Task: estimate the rev-vdW-DF2 result for Hf3Te2 [I4/mmm].
Answer: sliding barrier ΔE_slide 8.15 meV/Å² and energy barrier for interlayer sliding at the more resistant gap if two exist 8.15 meV/Å²